r²SCAN+rVV10 run on C13H16N2O4 [P2_1] finished: E_above_hull = 211 meV per atom, cohesive energy (E_coh) = 4.79 eV/atom, density = 1.52 g/cm3